Simulation summary

## CuAl7 in Fm-3m
r²SCAN results
small-sphere absorption in water over the 400–700 nm range: 4.5 μm²/μm³
small-sphere absorption in water over the 700–1350 nm range: 1.1 μm²/μm³

## SrIr6SiAs3 in P-6m2
r²SCAN results
small-sphere absorption in water over the 400–700 nm range: 10 μm²/μm³
small-sphere absorption in water over the 700–1350 nm range: 5.5 μm²/μm³